Calculated properties

## amorphous HfO2-Ta2O5-La2O3 (molar ratio 57.1:25:17.9)
r2SCAN+rVV10 results
remark: a learned potential made the glass
density: 8.17 g/cm³

## amorphous SnO2-Ga2O3-In2O3 (18.4 mol% Ga2O3 and 13.2 mol% In2O3, balance SnO2)
r2SCAN+rVV10 results
remark: a learned potential made the glass
density: 6.38 g/cm³

## amorphous SnO2-Ga2O3-WO3 (molar ratio 68.2:17.6:14.1)
r2SCAN+rVV10 results
remark: a learned potential made the glass
density: 6.38 g/cm³

## GaTm3C [Pm-3m]
r²SCAN results
density: 9.15 g/cm³
energy above competing phases: -67 meV/atom
states at Fermi level: 0.07 per eV per atom

## CuNa2SbS4 [I-42m]
r²SCAN results
density: 3.068 g/cm³
mean distance to the nearest neighbour: 2.433 Å
lattice constant a: 5.470 Å
lattice constant c: 13.01 Å
mean distance from the Na site to its 4 nearest neighbours: 2.719 Å

## Cd5Te4Se [P3m1]
r2SCAN+rVV10 results
density: 5.74 g/cm³
energy above competing phases: 14 meV/atom
cohesive energy: 2.48 eV/atom

## InSiSe3 [R-3]
r²SCAN results
density: 4.82 g/cm³
energy above competing phases: -34 meV/atom
cohesive energy: 3.55 eV/atom

## caesium tellurate [I4/mmm]
r²SCAN results
density: 5.932 g/cm³
mean distance to the nearest neighbour: 2.209 Å
lattice constant a: 4.054 Å
lattice constant c: 15.58 Å
mean distance from the Cs site to its 9 nearest neighbours: 3.109 Å